First-principles data

Ba3ScBi3 in C2/m, monoclinic
functional: r²SCANh
net magnetic moment: 0.00 μB per formula unit

CaNi3Cu2 in P6/mmm, hexagonal
functional: r²SCAN
remark: the magnetic order is undecided
total spin moment per formula unit: 0.60 μB

CdSnBi2 in I-42d, tetragonal
functional: r²SCAN
total magnetic moment per formula unit: 0.00 μB

Zn3MnVN4 in Cmc2_1, orthorhombic
functional: r²SCAN
total magnetic moment per formula unit: 0.49 μB

Ca2NCl in R-3m
functional: r²SCAN
magnetic moment: 0.00 μB/formula unit

Ba2ScMn3O8 in P4/mmm, tetragonal
functional: PBE+U
remark: another spin order may be lower
magnetic moment: 12.00 μB per formula unit

La3NdNi2Ti2O12 in P-1
functional: r²SCAN+U
remark: 4f moments left out
magnetic moment per formula unit: 0.00 μB

C15 TaV2 in Fd-3m, cubic
functional: r²SCAN+D3
net moment: 0.00 μB/formula unit

Ra2Cu3O4Cl2 in I4/mmm, tetragonal
functional: r²SCAN+U
magnetic moment: 1.00 μB/formula unit

LaMg2Ni in Cmcm, orthorhombic
functional: r²SCAN
magnetic moment per formula unit: 0.00 μB

CsRbPdC2 in P-3m1
functional: r²SCAN+rVV10
magnetic moment: 0.00 μB/formula unit

Cs3V2O5F4 in P-1, triclinic
functional: r²SCAN
magnetic moment: 0.00 μB per formula unit

SiO2(NO2)(NO3) in R-3m, rhombohedral
functional: HSE06+D3
total magnetic moment per formula unit: 0.00 μB

Au2VSb in I4/mmm
functional: r²SCAN+rVV10
magnetic moment per formula unit: 0.00 μB

Fe13Co2 in C2/m
functional: SOGGA11
magnetic moment per formula unit: 33.80 μB

LiFeAs in Pnma, orthorhombic
functional: GGA-PBE
total magnetic moment: 0.00 μB/formula unit

Mn3PdF8 in R-3, rhombohedral
functional: r²SCAN+U
magnetic moment per formula unit: 13.00 μB

Nb2MnSi6 in C222, orthorhombic
functional: GGA-PBE
remark: another spin order may be lower
net moment: 0.89 μB/formula unit

LiMgInO3 in Imm2, orthorhombic
functional: r²SCAN+rVV10
total spin moment: 0.00 μB/formula unit

MnCoGeSi in P2_1, monoclinic
functional: r²SCAN
remark: the magnetic order is undecided
magnetic moment per formula unit: 0.00 μB

Co10CuNi in Cm
functional: OFR2
remark: another spin order may be lower
total spin moment per formula unit: 17.11 μB

MnRu2Li in R-3m, rhombohedral
functional: TASK
total magnetic moment: 0.00 μB per formula unit

Na2LiBiO4 in P2/c, monoclinic
functional: r²SCAN+rVV10
net magnetic moment: 0.00 μB per formula unit

LuFe2Ge2 in Pbcm, orthorhombic
functional: r²SCAN
total spin moment: 0.00 μB per formula unit

Ga3WN5 in P3m1, trigonal
functional: r²SCAN
total magnetic moment: 0.00 μB/formula unit

BaGe2O5 in C2/m
functional: r²SCAN
total spin moment: 0.00 μB/formula unit

Ti5CoSb9 in P4/n, tetragonal
functional: GGA-PBE
net magnetic moment: 0.00 μB per formula unit

YTeSe in P4/nmm, tetragonal
functional: optB86b-vdW
net magnetic moment: 0.00 μB/formula unit

(C4H6O2)(Cl2) in P-1, triclinic
functional: r²SCAN+D4
net magnetisation per formula unit: 0.00 μ_B

Li2In2Sn in P-3m1, trigonal
functional: r²SCAN+rVV10
magnetic moment: 0.00 μB/formula unit

Ti3C2 in P-3m1, trigonal
functional: r²SCAN
net moment per formula unit: 0.00 μB

KMnCl3 in Pm-3m
functional: r²SCAN+U
total spin moment per formula unit: 0.00 μB